Calculations on AgInTe$_{2}$ (I-42d, tetragonal) with r²SCAN+SOC (remark: The undoped crystal's own electrons and holes change the coefficient by 10 μV/K or more up to 10¹⁸ per cm³ at 600 K and up to 10¹⁹ at 900 K, and the second set's often at heavier doping and lower temperature too. Those values, of which some even have their sign reversed, hang on the gap, and on giving electrons and holes the same relaxation time. r2SCAN usually makes a gap too narrow. HSE06 gives these bands a gap of 0.79 eV) yield an intrinsic a-axis conductivity normalised by the relaxation time τ at 300 K of 0.00030 ×10¹⁸ per Ω m s, an intrinsic a-axis conductivity normalised by the relaxation time τ at 600 K of 0.046 ×10¹⁸ per Ω m s, an intrinsic a-axis conductivity normalised by the relaxation time τ at 900 K of 0.31 ×10¹⁸ per Ω m s, a c-axis electrical conductivity per relaxation time σ/τ of the undoped material at 300 K of 0.00033 ×10¹⁸ per Ω m s, a c-axis electrical conductivity per relaxation time σ/τ of the undoped material at 600 K of 0.049 ×10¹⁸ per Ω m s and a c-axis electrical conductivity per relaxation time σ/τ of the undoped material at 900 K of 0.32 ×10¹⁸ per Ω m s.